Computed values

- copper gallium aluminum telluride (CuGa4AlTe8) (space group P-42m): r2SCAN+rVV10 and r2SCAN electron Fröhlich coupling constant 0.265, binding energy of the electron polaron 6.5 meV, electron polaron mass 0.34 m_e, average ħω_LO 25 meV
- tetragonal Mg2TiO4: DFT (r2SCAN) electron Fröhlich coupling constant 5.80, hole–LO-phonon Fröhlich coupling α_h 6.70, average ħω_LO 84 meV
- Ag2ZnSiO4 (space group I-4): DFT (r2SCAN) electron Fröhlich coupling constant 1.68, binding energy of the electron polaron 70 meV, electron polaron mass 0.45 m_e, hole–LO-phonon Fröhlich coupling α_h 5.03, polaron binding energy E_p (holes) 219 meV, average ħω_LO 41 meV
- Pb2HgO2Cl2 (space group C2/m): r2SCAN+rVV10 and r2SCAN electron Fröhlich coupling constant 2.81, binding energy of the electron polaron 76 meV, electron polaron mass 0.91 m_e, hole–LO-phonon Fröhlich coupling α_h 3.88, polaron binding energy E_p (holes) 107 meV, hole polaron effective mass 2.4 m_e
- zinc titanium fluoride (Zn2TiF8) (space group C2/m): DFT (r2SCAN) electron Fröhlich coupling constant 11.6, hole–LO-phonon Fröhlich coupling α_h 9.28, average ħω_LO 52 meV
- CuPS3 (space group P4_2/mnm): DFT (r2SCAN) electron Fröhlich coupling constant 1.20, binding energy of the electron polaron 52 meV, hole–LO-phonon Fröhlich coupling α_h 0.801, polaron binding energy E_p (holes) 33 meV, average ħω_LO 40 meV
- magnesium cadmium zinc sulfide (Mg2CdZn2S5) (space group I-4m2): DFT (r2SCAN) electron Fröhlich coupling constant 0.724, binding energy of the electron polaron 31 meV, electron polaron mass 0.26 m_e, average ħω_LO 43 meV
- Rb2O2H2SeCl4 (space group Cmc2_1): DFT (r2SCAN) electron Fröhlich coupling constant 5.92, hole–LO-phonon Fröhlich coupling α_h 7.63, average ħω_LO 28 meV
- calcium aluminum arsenide (Ca3AlAs3) (space group Pnma): DFT (r2SCAN) electron Fröhlich coupling constant 0.871, binding energy of the electron polaron 25 meV, electron polaron mass 0.44 m_e, hole–LO-phonon Fröhlich coupling α_h 0.939, polaron binding energy E_p (holes) 27 meV
- Cu2SiSe2S (space group Cmc21): DFT (r2SCAN) electron Fröhlich coupling constant 0.168, binding energy of the electron polaron 6.7 meV, electron polaron mass 0.19 m_e, hole–LO-phonon Fröhlich coupling α_h 0.326, polaron binding energy E_p (holes) 13 meV, hole polaron effective mass 0.74 m_e
- lithium calcium nitride (LiCaN) (space group Pnma): DFT (r2SCAN) electron Fröhlich coupling constant 0.889, binding energy of the electron polaron 58 meV, electron polaron mass 0.38 m_e, hole–LO-phonon Fröhlich coupling α_h 2.69, polaron binding energy E_p (holes) 181 meV, hole polaron effective mass 5.0 m_e
- Ca2Mg2As3 (space group C2/m): DFT (r2SCAN) electron Fröhlich coupling constant 0.914, binding energy of the electron polaron 26 meV, electron polaron mass 0.60 m_e, hole–LO-phonon Fröhlich coupling α_h 0.993, polaron binding energy E_p (holes) 28 meV, hole polaron effective mass 0.65 m_e
- Sb2O5 (space group C2/c): DFT (r2SCAN) electron Fröhlich coupling constant 1.05, binding energy of the electron polaron 72 meV, electron polaron mass 0.31 m_e, average ħω_LO 68 meV
- indium gallium selenide (InGa3Se4) (space group P6_3mc): r2SCAN+rVV10 and r2SCAN electron Fröhlich coupling constant 0.263, binding energy of the electron polaron 7.6 meV, electron polaron mass 0.14 m_e, hole–LO-phonon Fröhlich coupling α_h 0.580, polaron binding energy E_p (holes) 17 meV, hole polaron effective mass 0.39 m_e
- Ho2MgSe4 (space group Fd-3m): r2SCAN+rVV10 and r2SCAN electron Fröhlich coupling constant 1.31, binding energy of the electron polaron 37 meV, electron polaron mass 0.47 m_e, hole–LO-phonon Fröhlich coupling α_h 1.95, polaron binding energy E_p (holes) 56 meV, hole polaron effective mass 1.4 m_e
- InAsO3 (space group R3m): DFT (r2SCAN) electron Fröhlich coupling constant 1.52, binding energy of the electron polaron 98 meV, electron polaron mass 0.65 m_e, hole–LO-phonon Fröhlich coupling α_h 3.43, polaron binding energy E_p (holes) 227 meV, hole polaron effective mass 5.4 m_e
- hafnium tin oxide (HfSnO4) (space group I4_1md): DFT (r2SCAN) electron Fröhlich coupling constant 1.50, binding energy of the electron polaron 112 meV, electron polaron mass 0.46 m_e, hole–LO-phonon Fröhlich coupling α_h 3.39, polaron binding energy E_p (holes) 261 meV, hole polaron effective mass 3.8 m_e
- silver zinc iridium fluoride (AgZnIrF6) (space group P-31c): DFT (r2SCAN) electron Fröhlich coupling constant 2.98, binding energy of the electron polaron 102 meV, electron polaron mass 0.98 m_e, hole–LO-phonon Fröhlich coupling α_h 8.88, average ħω_LO 33 meV
- pyrope (Mg3Al2Si3O12): DFT (r2SCAN) electron Fröhlich coupling constant 2.42, binding energy of the electron polaron 185 meV, electron polaron mass 0.66 m_e, hole–LO-phonon Fröhlich coupling α_h 10.6, average ħω_LO 74 meV
- arsenopyrite (FeAsS): DFT (r2SCAN) electron Fröhlich coupling constant 0.411, binding energy of the electron polaron 19 meV, electron polaron mass 2.8 m_e, average ħω_LO 47 meV
- Mg6GeO8 (space group Fm-3m): DFT (r2SCAN) electron Fröhlich coupling constant 1.68, binding energy of the electron polaron 151 meV, electron polaron mass 0.52 m_e, hole–LO-phonon Fröhlich coupling α_h 5.27, polaron binding energy E_p (holes) 500 meV, average ħω_LO 88 meV
- Sr5(BO3)3F (space group Pnma): DFT (r2SCAN) electron Fröhlich coupling constant 3.22, binding energy of the electron polaron 164 meV, electron polaron mass 1.1 m_e, hole–LO-phonon Fröhlich coupling α_h 18.5, average ħω_LO 49 meV
- Cu2Ga2TeSe3 (space group C2): DFT (r2SCAN) electron Fröhlich coupling constant 0.111, binding energy of the electron polaron 3.2 meV, electron polaron mass 0.078 m_e, hole–LO-phonon Fröhlich coupling α_h 0.244, polaron binding energy E_p (holes) 7.0 meV, average ħω_LO 29 meV
- Ca2NbO3N (space group Cmc21): DFT (r2SCAN) electron Fröhlich coupling constant 1.99, binding energy of the electron polaron 159 meV, electron polaron mass 1.2 m_e, average ħω_LO 78 meV
- HfGeTe4 (space group Cmc21): r2SCAN+rVV10 and r2SCAN electron Fröhlich coupling constant 0.253, binding energy of the electron polaron 4.0 meV, electron polaron mass 0.39 m_e, hole–LO-phonon Fröhlich coupling α_h 0.290, polaron binding energy E_p (holes) 4.6 meV, hole polaron effective mass 0.40 m_e
- yttrium molybdenum oxide (Y2Mo3O12) (space group P-42_1m): DFT (r2SCAN) electron Fröhlich coupling constant 4.11, binding energy of the electron polaron 248 meV, electron polaron mass 4.7 m_e, average ħω_LO 57 meV
- silver platinum fluoride (Ag2PtF6) (space group R-3): r2SCAN+rVV10 and r2SCAN electron Fröhlich coupling constant 7.23, hole–LO-phonon Fröhlich coupling α_h 8.88, average ħω_LO 26 meV
- Tl3VSe4 (space group I-43m): r2SCAN+rVV10 and r2SCAN electron Fröhlich coupling constant 2.64, binding energy of the electron polaron 36 meV, electron polaron mass 2.4 m_e, average ħω_LO 13 meV
- KClO3 (space group Pnma): DFT (r2SCAN) electron Fröhlich coupling constant 9.88, hole–LO-phonon Fröhlich coupling α_h 18.2, average ħω_LO 33 meV
- Sr2ScAsO6 (space group Fm-3m): DFT (r2SCAN) electron Fröhlich coupling constant 2.13, binding energy of the electron polaron 159 meV, electron polaron mass 0.84 m_e, hole–LO-phonon Fröhlich coupling α_h 3.74, polaron binding energy E_p (holes) 286 meV, hole polaron effective mass 4.6 m_e
- rubidium telluride (Rb2Te5) (space group C2/m): r2SCAN+rVV10 and r2SCAN electron Fröhlich coupling constant 0.793, binding energy of the electron polaron 11 meV, electron polaron mass 0.24 m_e, hole–LO-phonon Fröhlich coupling α_h 0.698, polaron binding energy E_p (holes) 9.6 meV, hole polaron effective mass 0.39 m_e
- MgCdTe2 (space group Pmn21): r2SCAN+rVV10 and r2SCAN electron Fröhlich coupling constant 0.476, binding energy of the electron polaron 12 meV, electron polaron mass 0.18 m_e, hole–LO-phonon Fröhlich coupling α_h 0.963, polaron binding energy E_p (holes) 25 meV, average ħω_LO 25 meV